Computed values

| formula | symmetry | functional | remark | result |
|---|---|---|---|---|
| tetragonal AlNi$_{5}$Mn | P4/mmm, tetragonal | PET-OMat-S (machine-learned potential) | not the ground state | unit cell volume 85.26 Å³; number of atoms in the cell 7 |
| tetragonal Ni$_{2}$SrSb$_{2}$ | I4/mmm, tetragonal | r²SCAN+rVV10 | - | unit cell volume (10 atoms) 209.5 Å³ |
| tetragonal W$_{3}$VZr$_{2}$ | P4/mmm, tetragonal | MACE-MPA-0 (machine-learned potential) | - | unit cell volume (Z = 1) 105.4 Å³; volume per atom 17.57 Å³ |
| monoclinic Ag$_{2}$Sr$_{2}$Ge | C2/c, monoclinic | DFT (PBEsol) | - | unit cell volume 499.4 Å³; number of formula units Z 4 |
| cubic PtRu$_{3}$ | Pm-3m, cubic | r²SCAN+rVV10 | - | unit cell volume 55.15 Å³; number of atoms in the cell 4; volume per atom 13.79 Å³ |
| ScTaO4 | C2/c | DFT (PBEsol) | - | unit cell volume 261.9 Å³; number of atoms in the cell 24 |
| WFeB2 | Pnma | DFT (r2SCAN) | - | unit cell volume 147.8 Å³; number of formula units Z 4 |
| Bi16Sn15MoO56 | P-1 | DFT (r2SCAN) | - | unit cell volume (Z = 1) 1215 Å³; volume per atom 13.81 Å³ |
| K2AuF5 | Cmcm | DFT (LDA) | - | unit cell volume 644.9 Å³; number of formula units Z 4 |
| Li19Nb3Rh2Te5 | P4mm | DFT (r2SCAN) | - | unit cell volume (Z = 2) 1202 Å³ |
| double perovskite TaAlSr$_{2}$O$_{6}$ | Fm-3m, cubic | DFT (r2SCAN) | - | unit cell volume (40 atoms) 472.0 Å³ |
| TiBCl | P-3m1 | DFT (PBEsol) | - | unit cell volume 84.18 Å³; number of atoms in the cell 6; volume per atom 14.03 Å³ |